First-principles data

DFT-PBE run on KNaSiF₆ [P4₂/mmc] finished: conventional cell volume (Z = 2) = 267.1 Å³
Stillinger-Weber (force field) run on HgZn₄S₂Se₃ [R3m] finished: conventional cell volume (hexagonal axes, 30 atoms) = 678.0 Å³
DFT-PBEsol run on Cs₂CuF₄ [I4/mmm] finished: conventional cell volume (14 atoms) = 258.4 Å³
PET-OMat-S (machine-learned potential) run on MgTiRh₄Zn₂ [I4̄m2] finished: conventional cell volume (32 atoms) = 456.4 Å³